Computed values

Calculations on Mo(SO4)2 in P-1 with r2SCAN+U+rVV10 shifted to the HSE06 gap yield a calculated absorption onset energy minus bandgap of 0.11 eV, a photon energy at which the direct absorption coefficient reaches 10 μm⁻¹ of 2.12 eV and a η_max of an ideal 0.5 μm thick solar cell (direct transitions only) of 14.8 %.
With DFT (r2SCAN), we obtain for SrAu2In2 intermetallic in Pnma, no. 62 an elastic modulus c11 of 93.6 GPa, an elastic modulus c12 of 43.3 GPa, an elastic modulus c13 of 55.5 GPa, an elastic modulus c22 of 99.1 GPa, an elastic modulus c23 of 51.2 GPa and an elastic modulus c33 of 87.0 GPa.
With SevenNet-0 (machine-learned potential), we obtain for K4H2ClBr in P2/m, no. 10 (pressurized to 4 GPa) a volume of 24.1 A^3/atom.
With DFT (r2SCAN), we obtain for Mg3ZnSn2 intermetallic in Ibam, no. 72 a Zn 3d projected DOS at the Fermi level (states/eV per Zn atom) of 0.011, a Sn 5s projected DOS at the Fermi level (states/eV per Sn atom) of 0.022 and a Sn 5p projected DOS at the Fermi level (states/eV per Sn atom) of 0.49.
Calculations on copper(111) on top of SrMg2Sb2(10-11) with r2SCAN+rVV10 (remark: this method failed a lab check: work of separation) yield a work of separation of 1.29 J/m².
Calculations on V2MnPd9 in P4/mmm with PET-OMat-S (machine-learned potential) yield a volume of 14.8 A^3/atom.
Measurements on unstrained Cu2CdGeSe4 (α, stannite type, I-42m) find a band gap of 1.29 eV. Calculations on stannite Cu2CdGeSe4 in I-42m, no. 121 (+1.6% [100] uniaxial strain) with hybrid DFT (HSE06) yield a calculated direct band gap of 0.837 eV.
Calculations on copper arsenide (Cu5As) in P-62m, no. 189 with DFT (r2SCAN) yield a shortest Cu–Cu bond length of 2.56 Å and a nearest-neighbour Cu–As distance of 2.57 Å.
With revTPSS, we obtain for Al5As4Sb in R3m, no. 160 a harmonic mean of the directional hole effective masses of 0.286 m0.
With DFT (r2SCAN), we obtain for Ti5CoGa4 intermetallic in P4/mmm, no. 123 an average QTAIM atomic volume of Ti of 11.5 Å³, an average QTAIM atomic volume of Co of 16.3 Å³ and an average QTAIM atomic volume of Ga of 19.2 Å³.
Calculations on p-type carriers in SrZrSi2O7 in P21/c, no. 14 with r2SCAN+SOC (remark: The holes are so heavy that they may hop rather than move in bands, which the calculation assumes) yield a maximum power factor divided by relaxation time at room temperature of 4.8 ×10¹⁰ W/(m K² s).
With r2SCAN+rVV10 with HSE06 band edges, we obtain for P63/mmc Ta2GaC(0001) on P4/nmm Ba2OTe(001) (remark: this method failed a lab check: a barrier's change between two metals on one substrate) a Schottky barrier Φn of -0.0995 eV and a Schottky barrier Φp of 2.52 eV.
Calculations on Na4CdTeO6 in C2, no. 5 with DFT (r2SCAN) yield a me* (DOS) of 0.38 m0, an electron effective density of states (Nc) at room temperature of 6e+18 cm⁻³, an E_CB2 − E_CB1 of 3.59 eV, an effective mass of a hole (m*h) of 10 m0, a hole density-of-states effective mass of 18 m0 and an effective DOS Nv (T = 300 K) of 1.9e+21 cm⁻³.
Calculations on F on the O site (FO) in chromium oxide (CrO3) in Ama2, no. 40 (Wyckoff 4b, (x, y, z) = (0.25, 0.28, 0.13)) with r2SCAN+rVV10 with HSE06 band edges yield a zero-phonon energy for electron capture at a centre of charge +1 of 1.72 eV, a reorganisation energy λ for electron capture by a centre of charge +1 of 0.48 eV, a mean phonon energy Eph for capture of an electron by the +1 charge state of 73 meV, a configuration-coordinate crossing-point barrier for electron capture by the +1 charge state of 0.81 eV, a PL peak position for radiative electron capture by the +1 charge state of 1.24 eV and a free-to-bound emission linewidth at room temperature (electron capture in charge state +1) of 0.47 eV.
With DFT (r2SCAN), we obtain for InF3 in Pnma an EFG Vzz (In) of -8.39 ×10²¹ V/m², a quadrupole asymmetry parameter for indium of 0.59, a magnitude of the In quadrupole coupling constant of 157 MHz and a highest nuclear quadrupole resonance frequency of indium of 25.4 MHz.
With DFT (r2SCAN), we obtain for iron aluminum silicide (Fe4Al3Si) in R-3m, no. 166 (NSP calculation) a volume of 11.1 A^3/atom.
With r2SCAN+rVV10 with HSE06 band edges, we obtain for F on the Se site (FSe) in δ-GaSe in P63mc, no. 186 (Wyckoff position 2a at (0, 0, 0.36), chemical potentials most favourable to the defect) a formation energy at the VBM for charge state +1 of 1.02 eV, a formation energy at the VBM for charge state 0 of 1.74 eV and a formation energy at the VBM for charge state -1 of 2.59 eV.
With DFT (PBEsol), we obtain for Ru4FeAl3 in P4/mmm a lattice constant a of 4.176 Å, a cell length c of 5.939 Å, a density ρ of 8.675 g cm⁻³ and an avg. NN distance rNN of 2.554 Å.
With r2SCAN+rVV10 with HSE06 band edges, we obtain for the monoclinic gallium oxide (100)/zinc telluride (100) interface a valence band offset (Ga2O3 relative to ZnTe) of -3.43 eV and a conduction band offset (Ga2O3 relative to ZnTe) of -1.29 eV.
With r2SCAN shifted to the HSE06 gap, we obtain for calcium dysprosium uranium nitride (Ca3Dy2UN6) in C2/m, no. 12 (remark: 4f levels left out) a photon energy at which the direct absorption coefficient reaches 1 μm⁻¹ of 2.78 eV, a calculated absorption onset energy minus bandgap of 0.08 eV, a photon energy at which the direct absorption coefficient reaches 10 μm⁻¹ of 3.00 eV, a direct-transition absorption coefficient α(589 nm) of 0.00 per μm and a η_max of an ideal 0.5 μm thick solar cell (direct transitions only) of 7.3 %.
With hybrid DFT (HSE06), we obtain for melt-quenched amorphous Si0.57Al0.43O1.78 (remark: a learned potential made the glass) a calculated E_gap (incl. tail states) of 5.783 eV.
With DFT (r2SCAN), we obtain for Sr3(SeO3)2I2 in C2 a hole effective mass perpendicular to the bc plane of 1.4 m0, a m*h,b of 5.8 m0 and a mh* along c of 6.8 m0.
With DFT (r2SCAN), we obtain for Li3(NH)(NH2) in Pm an enthalpy of formation of -0.55 eV/atom.
With DFT (r2SCAN), we obtain for BaAgAu4 in F-43m an average QTAIM atomic volume of Ba of 22.5 Å³, an average QTAIM atomic volume of Ag of 21.9 Å³ and an average QTAIM atomic volume of Au of 21.3 Å³.